BaCa2F6 (space group C2/m) by r2SCAN => elastic constant (C11) 63.3 GPa, elastic constant (C12) 26.0 GPa, elastic constant (C13) 33.3 GPa, elastic constant (C22) 91.9 GPa, elastic constant (C23) 14.5 GPa, elastic constant (C33) 62.9 GPa
MoNiPt6 (space group C2/m) by r2SCAN => elastic constant (C11) 369 GPa, elastic constant (C12) 209 GPa, elastic constant (C13) 189 GPa, elastic constant (C22) 357 GPa, elastic constant (C23) 215 GPa, elastic constant (C33) 389 GPa
C4H3AgN2O (space group P21/c) by r2SCAN+rVV10 => elastic constant (C11) 41.8 GPa, elastic constant (C12) 21.9 GPa, elastic constant (C13) 48.5 GPa, elastic constant (C22) 40.9 GPa, elastic constant (C23) 31.0 GPa, elastic constant (C33) 92.9 GPa
SrRh4As12 (space group Im-3) by r2SCAN => elastic constant (C11) 221 GPa, elastic constant (C12) 67.9 GPa, elastic constant (C44) 61.4 GPa
silver(I) triflate (space group R-3) by r2SCAN+rVV10 => elastic constant (C11) 23.2 GPa, elastic constant (C12) 10.3 GPa, elastic constant (C13) 13.5 GPa, elastic constant (C33) 35.9 GPa, elastic constant (C44) 4.9 GPa, elastic constant (C14) 0.7 GPa
Pt2Mo-type MoNi2 (space group Immm) by r2SCAN => elastic constant (C44) 159 GPa, elastic constant (C55) 54.7 GPa, elastic constant (C66) 146 GPa
C12H12NO2P (space group P21) by r2SCAN+rVV10 => elastic constant (C44) 5.9 GPa, elastic constant (C55) 2.6 GPa, elastic constant (C66) 2.4 GPa, elastic constant (C15) 0.4 GPa, elastic constant (C25) -0.1 GPa, elastic constant (C35) 1.1 GPa
Sm2Ta2O7Cl2 (space group C2/m) by r2SCAN => elastic constant (C46) 2.7 GPa
YSc4Pt5 (space group P4/mmm) by r2SCAN => elastic constant (C11) 201 GPa, elastic constant (C12) 120 GPa, elastic constant (C13) 106 GPa, elastic constant (C33) 231 GPa, elastic constant (C44) 45.0 GPa, elastic constant (C66) 54.6 GPa
C2H10Cl2N2 (space group P21/c) by r2SCAN+rVV10 => elastic constant (C11) 27.5 GPa, elastic constant (C12) 13.2 GPa, elastic constant (C13) 12.5 GPa, elastic constant (C22) 42.3 GPa, elastic constant (C23) 22.4 GPa, elastic constant (C33) 36.6 GPa
RhSbSe4 (space group C2/m) by r2SCAN+rVV10 => elastic constant (C46) -6.3 GPa
BaAg2RuF8 (space group P2/m) by r2SCAN => elastic constant (C11) 74.3 GPa, elastic constant (C12) 36.8 GPa, elastic constant (C13) 31.5 GPa, elastic constant (C22) 97.6 GPa, elastic constant (C23) 35.5 GPa, elastic constant (C33) 62.1 GPa
La4BiAsS2 (space group P2/m) by r2SCAN+rVV10 => elastic constant (C11) 120 GPa, elastic constant (C12) 38.5 GPa, elastic constant (C13) 53.6 GPa, elastic constant (C22) 124 GPa, elastic constant (C23) 54.7 GPa, elastic constant (C33) 108 GPa
YScAuZn (space group F-43m) by r2SCAN => elastic constant (C11) 124 GPa, elastic constant (C12) 70.5 GPa, elastic constant (C44) 37.4 GPa
Ba2GeSi3O10 (space group P21) by r2SCAN => elastic constant (C44) 34.1 GPa, elastic constant (C55) 33.1 GPa, elastic constant (C66) 30.3 GPa, elastic constant (C15) -0.4 GPa, elastic constant (C25) -0.4 GPa, elastic constant (C35) -2.0 GPa
Ti2PdP2 (space group P63/mmc) by r2SCAN => elastic constant (C11) 234 GPa, elastic constant (C12) 215 GPa, elastic constant (C13) 95.0 GPa, elastic constant (C33) 175 GPa, elastic constant (C44) 69.0 GPa
YPd9Ag2 (space group P4/mmm) by r2SCAN => elastic constant (C11) 185 GPa, elastic constant (C12) 130 GPa, elastic constant (C13) 136 GPa, elastic constant (C33) 185 GPa, elastic constant (C44) 71.3 GPa, elastic constant (C66) 63.8 GPa
La6Pd13Zn4 (space group Im-3m) by r2SCAN => elastic constant (C11) 139 GPa, elastic constant (C12) 89.0 GPa, elastic constant (C44) 46.5 GPa
Te2O3F2 (space group P-1) by r2SCAN+rVV10 => elastic constant (C45) 1.6 GPa, elastic constant (C46) -6.9 GPa, elastic constant (C56) -5.3 GPa
Ba8SrIn4N (space group I4/m) by r2SCAN => elastic constant (C16) 0.5 GPa
SrMgGe (space group Pnma) by r2SCAN => elastic constant (C44) 46.9 GPa, elastic constant (C55) 32.0 GPa, elastic constant (C66) 41.2 GPa
C10H8Cl3N3OS (space group P-1) by r2SCAN+rVV10 => elastic constant (C45) -4.5 GPa, elastic constant (C46) -0.7 GPa, elastic constant (C56) 0.6 GPa
MnV4O12 (space group C2) by r2SCAN+U => elastic constant (C46) 2.9 GPa
GdY7O12 (space group I212121) by r2SCAN => elastic constant (C44) 72.9 GPa, elastic constant (C55) 73.5 GPa, elastic constant (C66) 73.5 GPa
Ti6CuAl5 (space group Cmmm) by r2SCAN => elastic constant (C11) 170 GPa, elastic constant (C12) 107 GPa, elastic constant (C13) 71.6 GPa, elastic constant (C22) 163 GPa, elastic constant (C23) 75.3 GPa, elastic constant (C33) 210 GPa
ScAgSn (space group P-62m) by r2SCAN => elastic constant (C11) 137 GPa, elastic constant (C12) 53.3 GPa, elastic constant (C13) 67.9 GPa, elastic constant (C33) 131 GPa, elastic constant (C44) 49.7 GPa
C6H8KN5O2 (space group C2/c) by r2SCAN+rVV10 => elastic constant (C44) 3.7 GPa, elastic constant (C55) 8.8 GPa, elastic constant (C66) 4.6 GPa, elastic constant (C15) 5.3 GPa, elastic constant (C25) 4.0 GPa, elastic constant (C35) 3.8 GPa
(H3O)2SiF6·2H2O (space group P21/c) by r2SCAN+rVV10 => elastic constant (C44) 2.1 GPa, elastic constant (C55) 5.3 GPa, elastic constant (C66) 8.8 GPa, elastic constant (C15) -3.9 GPa, elastic constant (C25) -1.8 GPa, elastic constant (C35) -2.2 GPa
TbRhSb (space group Pnma) by r2SCAN => elastic constant (C44) 52.0 GPa, elastic constant (C55) 49.0 GPa, elastic constant (C66) 38.7 GPa
Ba4PdZn3 (space group Pmm2) by r2SCAN => elastic constant (C44) 10.7 GPa, elastic constant (C55) 9.6 GPa, elastic constant (C66) 4.2 GPa
CuMn2(PO4)3 (space group P-1) by r2SCAN+U => elastic constant (C24) 19.5 GPa, elastic constant (C25) -12.5 GPa, elastic constant (C26) 13.7 GPa, elastic constant (C34) 14.6 GPa, elastic constant (C35) 6.0 GPa, elastic constant (C36) 1.4 GPa
Ag6AuSn (space group Pmm2) by r2SCAN => elastic constant (C44) 23.5 GPa, elastic constant (C55) 21.8 GPa, elastic constant (C66) 21.8 GPa